Calculated properties

Formula & Symmetry & Method & Shortest Sc–Sc distance [angstrom] & First-neighbor distance r(Ca–Sc) [angstrom] \\
\hline
Sc2Ca & P4/nmm, tetragonal & r2SCAN & 3.13 & 3.62 \\